Computed values

Formula  Space group  Theory  Result
Mg3Ga9Al2  Immm, orthorhombic  r2SCAN  ε2^inter(0.5 eV) 151; ε2^inter(0.75 eV) 103; ε2^inter(1 eV) 59; ε2^inter(1.25 eV) 49; ε2^inter(1.5 eV) 50; ε2^inter(2 eV) 37
ScHfZnIn  P4mm, tetragonal  r2SCAN  ε2^inter(0.5 eV) 61; ε2^inter(0.75 eV) 56; ε2^inter(1 eV) 37; ε2^inter(1.25 eV) 28; ε2^inter(1.5 eV) 24; ε2^inter(2 eV) 18
NiPt2In4  R-3m  r2SCAN  ε2^inter(0.5 eV) 100; ε2^inter(0.75 eV) 54; ε2^inter(1 eV) 25; ε2^inter(1.25 eV) 23; ε2^inter(1.5 eV) 21; ε2^inter(2 eV) 16
La2YZnO  P4/mmm, tetragonal  r2SCAN  ε2^inter(3 eV) 6.6; ε2^inter(5 eV) 5.7